Computed values

Task: estimate the DFT (r2SCAN) result for Sr2CuTaO6 (C2/m).
Answer: distance between the nearest copper and oxygen atoms 1.84 Å, distance between the nearest tantalum and oxygen atoms 1.95 Å and distance between the nearest strontium and oxygen atoms 2.45 Å

Q: What does DFT (r2SCAN) give for Sc2AuGa2 (P4/mbm)?
A: The smallest gallium–gallium separation d$_{min}$ is 2.50 Å, the distance between the nearest gold and gallium atoms is 2.60 Å and the distance between the nearest scandium and gallium atoms is 2.80 Å.

Task: estimate the r²SCAN+rVV10 result for monoclinic BaP$_{5}$ (P2$_{1}$/m).
Answer: smallest phosphorus–phosphorus separation d$_{min}$ 2.13 Å and distance between the nearest barium and phosphorus atoms 3.17 Å

Task: estimate the DFT (r2SCAN) result for orthorhombic Ni$_{3}$IrSi$_{2}$ (Pmc2$_{1}$).
Answer: distance between the nearest nickel and silicon atoms 2.19 Å and distance between the nearest iridium and silicon atoms 2.42 Å

Q: What does r²SCAN+rVV10 give for tetragonal Cs$_{3}$Pu$_{2}$Cl$_{7}$ (I4/mmm)?
A: The distance between the nearest plutonium and chlorine atoms is 2.78 Å and the distance between the nearest cesium and chlorine atoms is 3.38 Å.

Q: What does DFT (r2SCAN) give for cubic PdSnAs (F$\bar{4}$3m)?
A: The distance between the nearest palladium and arsenic atoms is 2.73 Å and the distance between the nearest palladium and tin atoms is 2.73 Å.

Task: estimate the DFT (r2SCAN) result for monoclinic PmCuMgSe$_{3}$ (P2$_{1}$/m).
Answer: distance between the nearest copper and selenium atoms 2.46 Å, distance between the nearest magnesium and selenium atoms 2.66 Å and distance between the nearest promethium and selenium atoms 2.95 Å

Task: estimate the DFT (r2SCAN) result for tetragonal La$_{2}$Zn$_{4}$Al$_{3}$Ge (P$\bar{4}$m2).
Answer: distance between the nearest zinc and aluminum atoms 2.50 Å, distance between the nearest zinc and germanium atoms 2.60 Å and distance between the nearest lanthanum and zinc atoms 3.30 Å

Q: What does DFT (r2SCAN) give for Ti4VZn (C2/m)?
A: The distance between the nearest titanium and vanadium atoms is 2.73 Å and the distance between the nearest titanium and zinc atoms is 2.76 Å.

Q: What does DFT (r2SCAN) give for monoclinic Sr$_{2}$MgNpO$_{6}$ (P2$_{1}$/c)?
A: The distance between the nearest neptunium and oxygen atoms is 2.06 Å, the distance between the nearest magnesium and oxygen atoms is 2.10 Å and the distance between the nearest strontium and oxygen atoms is 2.53 Å.

Q: What does DFT (r2SCAN) give for tetragonal Na$_{2}$SrNpF$_{8}$ (I$\bar{4}$m2)?
A: The distance between the nearest neptunium and fluorine atoms is 2.28 Å, the distance between the nearest sodium and fluorine atoms is 2.45 Å and the distance between the nearest strontium and fluorine atoms is 2.47 Å.

Task: estimate the DFT (r2SCAN) result for orthorhombic Sr$_{2}$Au$_{3}$P (Pmm2).
Answer: distance between the nearest gold and phosphorus atoms 2.44 Å, smallest gold–gold separation d$_{min}$ 2.74 Å, distance between the nearest strontium and gold atoms 3.21 Å and distance between the nearest strontium and phosphorus atoms 3.28 Å

Task: estimate the DFT (r2SCAN) result for hexagonal Sc$_{10}$Sn$_{3}$Bi$_{3}$ (P$\bar{6}$2m).
Answer: distance between the nearest scandium and tin atoms 2.90 Å, distance between the nearest scandium and bismuth atoms 2.92 Å and smallest scandium–scandium separation d$_{min}$ 2.95 Å

Task: estimate the r²SCAN+rVV10 result for C34H26F2N10O4Pd (P-1).
Answer: distance between the nearest carbon and hydrogen atoms 1.08 Å, distance between the nearest oxygen and nitrogen atoms 1.23 Å, smallest nitrogen–nitrogen separation d$_{min}$ 1.28 Å, distance between the nearest carbon and nitrogen atoms 1.34 Å, distance between the nearest carbon and fluorine atoms 1.35 Å and distance between the nearest palladium and nitrogen atoms 2.03 Å

Task: estimate the DFT (r2SCAN) result for monoclinic CuAl (Cm).
Answer: distance between the nearest copper and aluminum atoms 2.53 Å

Task: estimate the DFT (r2SCAN) result for monoclinic Sc$_{8}$Ni$_{2}$Ir (C2/m).
Answer: distance between the nearest scandium and nickel atoms 2.48 Å and distance between the nearest scandium and iridium atoms 2.73 Å

Q: What does DFT (r2SCAN) give for tetragonal La$_{4}$GaGe$_{2}$ (I$\bar{4}$2d)?
A: The distance between the nearest lanthanum and germanium atoms is 3.09 Å and the distance between the nearest lanthanum and gallium atoms is 3.12 Å.

Q: What does DFT (r2SCAN) give for orthorhombic Ca$_{4}$Cu$_{5}$O$_{10}$ (Cmme)?
A: The distance between the nearest copper and oxygen atoms is 1.82 Å and the distance between the nearest calcium and oxygen atoms is 2.31 Å.

Task: estimate the DFT (r2SCAN) result for orthorhombic CsNa$_{2}$CuO$_{2}$ (Pnnm).
Answer: distance between the nearest copper and oxygen atoms 1.79 Å, distance between the nearest sodium and oxygen atoms 2.28 Å and distance between the nearest cesium and oxygen atoms 3.21 Å

Task: estimate the DFT (r2SCAN) result for LaIr3P (I4mm).
Answer: distance between the nearest iridium and phosphorus atoms 2.27 Å and distance between the nearest lanthanum and iridium atoms 3.00 Å

Q: What does DFT (r2SCAN) give for monoclinic BaZnIrO$_{5}$ (C2/c)?
A: The distance between the nearest iridium and oxygen atoms is 1.91 Å, the distance between the nearest zinc and oxygen atoms is 1.92 Å and the distance between the nearest barium and oxygen atoms is 2.61 Å.

Task: estimate the DFT (r2SCAN) result for tetragonal CaCoZn$_{2}$Ga (P4/mmm).
Answer: distance between the nearest cobalt and gallium atoms 2.23 Å, distance between the nearest cobalt and zinc atoms 2.29 Å and distance between the nearest calcium and zinc atoms 3.20 Å

Q: What does r²SCAN+U+rVV10 give for triclinic Na$_{2}$TlVCl$_{6}$ (P1)?
A: The distance between the nearest vanadium and chlorine atoms is 2.40 Å, the distance between the nearest sodium and chlorine atoms is 2.70 Å and the distance between the nearest thallium and chlorine atoms is 3.00 Å.

Q: What does DFT (r2SCAN) give for LiSi2B (P42/nmc)?
A: The distance between the nearest silicon and boron atoms is 2.05 Å and the distance between the nearest lithium and boron atoms is 2.33 Å.

Task: estimate the DFT (r2SCAN) result for cubic VMoZn$_{4}$ (F$\bar{4}$3m).
Answer: smallest zinc–zinc separation d$_{min}$ 2.45 Å, distance between the nearest molybdenum and zinc atoms 2.87 Å and distance between the nearest vanadium and zinc atoms 2.87 Å

Q: What does DFT (r2SCAN) give for monoclinic EuScSi$_{2}$O$_{7}$ (C2)?
A: The distance between the nearest silicon and oxygen atoms is 1.62 Å, the distance between the nearest scandium and oxygen atoms is 2.09 Å and the distance between the nearest europium and oxygen atoms is 2.27 Å.

Q: What does DFT (r2SCAN) give for tetragonal Ca$_{3}$LaSn$_{12}$ (P4/mmm)?
A: The distance between the nearest calcium and tin atoms is 3.32 Å, the smallest tin–tin separation d$_{min}$ is 3.34 Å and the distance between the nearest lanthanum and tin atoms is 3.37 Å.

Task: estimate the DFT (r2SCAN) result for hexagonal ScZnSi (P6$_{3}$/mmc).
Answer: distance between the nearest zinc and silicon atoms 2.38 Å and distance between the nearest scandium and zinc atoms 2.91 Å

Task: estimate the DFT (r2SCAN) result for orthorhombic ScFeSi (Pnma).
Answer: distance between the nearest iron and silicon atoms 2.40 Å and distance between the nearest scandium and silicon atoms 2.71 Å

Q: What does DFT (r2SCAN) give for monoclinic HfTi$_{2}$Ni$_{2}$Pd$_{2}$As$_{4}$ (Pm)?
A: The distance between the nearest nickel and arsenic atoms is 2.34 Å, the distance between the nearest palladium and arsenic atoms is 2.44 Å, the distance between the nearest hafnium and arsenic atoms is 2.58 Å and the distance between the nearest titanium and arsenic atoms is 2.59 Å.

Q: What does DFT (r2SCAN) give for Rb6Si10O23 (P-62m)?
A: The distance between the nearest silicon and oxygen atoms is 1.56 Å and the distance between the nearest rubidium and oxygen atoms is 2.96 Å.

Q: What does r²SCAN+rVV10 give for Ca2P2S6 (C2/m)?
A: The distance between the nearest phosphorus and sulfur atoms is 2.03 Å and the distance between the nearest calcium and sulfur atoms is 2.83 Å.